Mg3S2Se (Immm) | DFT-PBEsol | volume of the conventional unit cell 219.6 Å³ | number of formula units Z 2 | volume per atom 18.30 Å³
bismuth telluroiodide (#156) | r²SCANh | unit cell volume (Z = 1) 120.7 Å³
Y2O2(CN2) (P-3m1) | DFT-PBE | unit cell volume 98.91 Å³ | number of formula units Z 1
AlTiC2 (#166) | PET-OMat-S (machine-learned potential) | unit-cell volume (hexagonal axes, Z = 3) 120.2 Å³
Sc4C2SbAs (#187) | optB88-vdW | unit cell volume (Z = 1) 138.1 Å³ | volume per atom 17.26 Å³
GaRhMoO6 (#102) | DFT-r2SCAN | unit cell volume (18 atoms) 189.4 Å³
Cu2IO6 (C2/c) | r²SCAN+rVV10 | volume of the unit cell 387.7 Å³ | number of formula units Z 4
W2IrB2 (#71) | DFT-r2SCAN | volume of the unit cell 113.0 Å³ | number of atoms in the cell 10 | volume per atom 11.30 Å³
Ga5PSb4 (P4/mmm) | DFT (LDA) | unit-cell volume 204.6 Å³ | number of formula units Z 1 | volume per atom 20.46 Å³
YCo4Si (#65) | DFT-r2SCAN | cell volume V 167.3 Å³ | number of formula units Z 2 | volume per atom 13.94 Å³
ScMnFe2C (#123) | DFT-PBEsol (remark: doubtful) | volume of the unit cell (Z = 1) 55.84 Å³ | volume per atom 11.17 Å³
FrK2Cu3Sb2 (#166) | DFT-r2SCAN | unit cell volume (hexagonal axes) 733.1 Å³ | number of atoms in the cell 24
HgZnSeTe (#160) | DFT (LDA) | volume of the conventional unit cell (hexagonal axes) 326.7 Å³ | number of formula units Z 3
Ta4RhSi (I422) | DFT-PBEsol | unit cell volume (12 atoms) 195.8 Å³ | volume per atom 16.32 Å³
germanium ditelluride (#14) | r²SCAN+rVV10 | volume of the unit cell (Z = 4) 406.4 Å³ | volume per atom 33.87 Å³
ScNbB4 (#47) | DFT-r2SCAN | unit cell volume 56.76 Å³ | number of atoms in the cell 6 | volume per atom 9.460 Å³
K3AsP2 (C2/c) | MACE-MPA-0+D3(BJ) (machine-learned potential) | volume of the unit cell 776.5 Å³ | number of atoms in the cell 24 | volume per atom 32.35 Å³
Na2ZnGa3F12 (#2) | DFT-r2SCAN | unit cell volume (Z = 1) 229.9 Å³
PaUMo2B6 (#187) | DFT-PBE | volume of the unit cell 119.4 Å³ | number of formula units Z 1 | volume per atom 11.94 Å³
thiospinel CuV2S4 | r²SCAN+rVV10 | volume of the unit cell (Z = 8) 947.5 Å³
C4N5S3 (P-1) | DFT (LDA) | volume of the conventional unit cell (24 atoms) 298.1 Å³
niobium nitride (#225) | revPBE | unit cell volume (8 atoms) 87.70 Å³ | volume per atom 10.96 Å³
LaAgPb2 (#129) | DFT-PBEsol | unit-cell volume 213.4 Å³ | number of formula units Z 2 | volume per atom 26.67 Å³
CsLi2I3 (#115) | r²SCAN+SOC | cell volume (6 atoms) 229.2 Å³